| Crystal | Symmetry | System | experiment | Method | Remark | Effective mass of electrons [mₑ] |
|---|---|---|---|---|---|---|
| AlB3N2P2 | Cm, no. 8 | - | - | PBEsol+D3 | - | 0.73 |
| Ga2AlN3 | I-4m2, no. 119 | - | - | PBEsol+D3 | - | 0.21 |
| diamond (carbon) | - | - | electron mass 0.386 m_e (diamond, single crystal, conductivity, time-resolved cyclotron resonance) | revPBE | - | 0.40 |
| Mg4ZnO5 | C2/m, no. 12 | - | - | WC | - | 0.32 |
| cubic trilithium antimonide | - | +5.4% shear strain between [001] and [110] | - | PBEsol | doubtful: differences from other cells or methods may come from unequal k-meshes, smearings or other settings | 0.36 |
| Rb2HgO2 | I4/mmm, no. 139 | - | - | PBE | - | 0.77 |
| caesium auride | Pm-3m, no. 221 | +1.2% biaxial strain in the (110) plane | - | TASK | doubtful | 0.28 |
| strontium metaplumbate | R-3, no. 148 | - | - | r2SCAN | - | 0.40 |
| zinc-blende aluminum monophosphide | F-43m, no. 216 | - | - | PBE | - | 0.33 |
| HgPSe2S | P-1, no. 2 | - | - | r2SCAN | - | 0.35 |
| aluminium antimonate | I4_1md, no. 109 | - | - | r2SCAN | - | 0.34 |
| BST 50/50 | I4mm, no. 107 | -1.2% biaxial strain in the (001) plane | - | GLLB-SC | - | 0.79 |
| InAlN2 | R-3m, no. 166 | - | - | PBEsol | doubtful | 0.33 |
| ZrSiC2 | P3m1, no. 156 | - | - | r2SCAN | doubtful | 0.26 |
| InAl2P2As | I-4m2, no. 119 | - | - | mBJ | doubtful | 0.38 |
| trimagnesium diantimonide | P-3m1, no. 164 | -1.5% biaxial strain in the (0001) plane | - | PBEsol | doubtful: the gap is so narrow that the bands may be inverted | 0.28 |
| rhombohedral aluminium trifluoride | - | on the lattice of GaF3 | - | PBE | - | 0.54 |
| LiGa3Sb2Se2 | P-4m2, no. 115 | - | - | r2SCAN | - | 0.08 |
| BeZnSeTe | P3m1 | - | - | PBEsol | - | 0.15 |
| HgZn2S3 | P3m1 | - | - | LDA | - | 0.10 |
| HgZn2Te3 | I-4m2, no. 119 | - | - | PBEsol | - | 0.04 |
| ZnAlInSe4 | I-4, no. 82 | - | - | mBJ | - | 0.24 |
| GaAl2P2As | P3m1, no. 156 | +2% biaxial strain in the (0001) plane | - | LDA | - | 0.13 |
| Al2PSb | P-4m2, no. 115 | +0.75% uniaxial strain along [001] | - | PBEsol | doubtful | 0.26 |
| K2CuSbCl6 | Fm-3m, no. 225 | - | - | r²SCAN+rVV10 | - | 0.38 |
| cubic perovskite CsHgF3 | - | - | - | revPBE | - | 0.32 |
| zinc-blende ZnS | F-43m | - | electron mass 0.34 m_e (zincblende, average mass at zone centre) | PBEsol | - | 0.17 |
| TaNbS6 | P-1 | - | - | r²SCAN+rVV10 | - | 0.58 |
| Hf4Ni4Sn3Ge | P-43m, no. 215 | - | - | PBEsol | - | 0.51 |
| Rb3AgCl4 | Pm-3m, no. 221 | - | - | LDA | - | 0.36 |
| LaYAl2O6 | R32, no. 155 | - | - | LDA | - | 1.29 |
| InAl2PAs2 | I-4m2, no. 119 | +1.5% biaxial strain in the (001) plane | - | PBEsol+D3(BJ) | - | 0.13 |